AgMnAuO4 (No. 74) was studied in r2SCAN+U, where its avg. Bader vol. (Ag) equals 19.5 Å^3, its avg. Bader vol. (Mn) equals 6.8 Å^3, its avg. Bader vol. (Au) equals 17.0 Å^3 and its avg. Bader vol. (O) equals 11.2 Å^3.
Within DFT-r2SCAN, V6AuSb (Pm-3) is found to have an avg. Bader vol. (V) of 12.4 Å^3, an avg. Bader vol. (Au) of 23.2 Å^3 and an avg. Bader vol. (Sb) of 23.7 Å^3.
Within DFT-r2SCAN, CaIr3Si2 (Imma) is found to have an avg. Bader vol. (Ca) of 12.8 Å^3, an avg. Bader vol. (Ir) of 21.5 Å^3 and an avg. Bader vol. (Si) of 9.5 Å^3.
Li3Ag3P2S8 (No. 1) was studied in DFT-r2SCAN, where its avg. Bader vol. (Li) equals 3.7 Å^3, its avg. Bader vol. (Ag) equals 22.1 Å^3, its avg. Bader vol. (P) equals 10.5 Å^3 and its avg. Bader vol. (S) equals 28.7 Å^3.
Within DFT-r2SCAN, CeNdN2 (No. 166) is found to have an avg. Bader vol. (Ce) of 17.8 Å^3, an avg. Bader vol. (Nd) of 18.0 Å^3 and an avg. Bader vol. (N) of 15.4 Å^3.
BiCm3Ru4O14 (C2) was studied in DFT-r2SCAN, where its avg. Bader vol. (Bi) equals 16.6 Å^3, its mean Bader volume per curium atom equals 16.4 Å^3, its avg. Bader vol. (Ru) equals 11.2 Å^3 and its avg. Bader vol. (O) equals 11.9 Å^3.
Sn3B3O7F (No. 33) was studied in DFT-r2SCAN, where its avg. Bader vol. (Sn) equals 28.1 Å^3, its avg. Bader vol. (B) equals 1.5 Å^3, its avg. Bader vol. (O) equals 15.9 Å^3 and its avg. Bader vol. (F) equals 16.8 Å^3.
Y8CAs3Te3 (R-3m) was studied in r2SCAN+rVV10, where its avg. Bader vol. (Y) equals 18.3 Å^3, its avg. Bader vol. (C) equals 22.7 Å^3, its avg. Bader vol. (As) equals 36.6 Å^3 and its avg. Bader vol. (Te) equals 43.0 Å^3.